Ac2LiO6Pt in P21/c by r²SCAN -> energy above the convex hull 0.0 meV per atom, cohesive energy per atom 5.61 eV atom⁻¹, total DOS at the Fermi energy 0.52 per eV per atom, γ_bare 12.2 mJ/(mol K²), D_calc 9.82 g cm⁻³, formation energy with SOC -2.487 eV atom⁻¹